According to r2SCAN+rVV10, PbTe (P63/mmc) has a mean Bader basin volume (Pb) of 29.0 Å³ and a mean Bader basin volume (Te) of 39.9 Å³.